DFT results

* BeHgSn2As4 (space group #121): rSCAN (remark: doubtful: it includes the strain energy of another functional's geometry) energy of formation -0.1 eV/atom
* half-Heusler LuPtBi: B3LYP energy of formation -1.2 eV/atom
* La2Ir4AuSb3 (space group P-4m2): r2SCAN energy of formation -0.7 eV/atom
* Mg2GaTaN4 (space group Pmn21): r2SCAN energy of formation -1.1 eV/atom
* Pt2IrCu3 (space group #123): r2SCAN+D3(BJ) energy of formation 0.0 eV/atom
* B7N4P3 (space group Imm2): SevenNet-l3i5+D3(BJ) (machine-learned potential) (remark: doubtful: it relaxed to a cell whose proportions differ from the given one's by over 8%) energy of formation -0.6 eV/atom
* Y3MnO6 (space group #123): r2SCAN+U energy of formation -3.3 eV/atom
* YCuHf2N4 (space group #63): WC energy of formation -1.7 eV/atom
* Ti5Ta4Pt (space group #123): HSE06 (remark: doubtful: it includes the strain energy of another functional's geometry) energy of formation -0.1 eV/atom
* Pt4AsP6N (space group #1): PBEsol energy of formation -0.5 eV/atom
* C13H17BCl2N2 (space group Cc): r2SCAN+rVV10 energy of formation -0.2 eV/atom
* ZrRh (space group #63): r2SCAN energy of formation -0.9 eV/atom
* Sn5Ge10Pb (space group #156): MACE-MPA-0 (machine-learned potential) energy of formation 0.1 eV/atom
* LuAg2 (space group #139): MACE-MPA-0 (a learned potential that was trained on PBE), at its own relaxed structure and not DFT's energy of formation -0.4 eV/atom
* Rh3TeBr7 (space group #156): r2SCAN+rVV10 energy of formation -0.5 eV/atom
* Ag (space group #191): r2SCAN energy of formation 0.1 eV/atom